r²SCAN+U run on nickel chromium zirconium oxide (NiCr2ZrO6) in Ibca, orthorhombic finished: magnetic moment = 4.0 μB/formula unit
r²SCAN run on Tl3SbS4 in I-43m finished: net magnetic moment = 0.00 μB per formula unit
PBE+U run on barium cobalt iron oxide (Ba4CoFe8O17) in C2, monoclinic (remark: another spin order may be lower) finished: total magnetic moment = 6.99 μB/formula unit
PBEsol run on MnAu2Ga in Pmmm finished: total spin moment = 0.00 μB/formula unit
r²SCAN+rVV10 run on Sr4SiP4 in P-43n, cubic finished: total magnetic moment = 0.00 μB/formula unit
r²SCAN run on GdScP2 in R-3m (remark: another spin order may be lower) finished: net moment = 6.99 μB/formula unit
r²SCAN run on Fe-Pd-Cu compound FePd6Cu2 in Fmmm, orthorhombic finished: total magnetic moment per formula unit = 4.82 μB
r²SCAN+rVV10 run on B2 CoHf in Pm-3m, cubic finished: net moment = 0.97 μB/formula unit